Simulation summary

[r2SCAN + SOC] cubic Zn4OS3 (P-43m), conduction electrons: Seebeck coefficient at 600 K (doping 1e+18 per cm³) = -381 μV/K, Seebeck coefficient at 600 K (doping 1e+19 per cm³) = -194 μV/K, Seebeck coefficient at 600 K (doping 1e+20 per cm³) = -66 μV/K